With r²SCAN+rVV10 shifted to the HSE06 gap, we obtain for Cs3Pm2YS6 (C2/m) a refractive index at 589 nm normal to the ab plane of 2.22, a n$_{b}$(589 nm) of 2.31 and an index of refraction along a at a wavelength of 589 nm of 2.31.
With r²SCAN shifted to the HSE06 gap, we obtain for K$_{2}$CuSi$_{4}$O$_{10}$ (P2$_{1}$/m) a n$_{b}$(589 nm) of 1.52, a real part of the refractive index at 589 nm with the electric field 46° off the a axis of 1.55 and a refractive index (589 nm, 25° from c) of 1.56.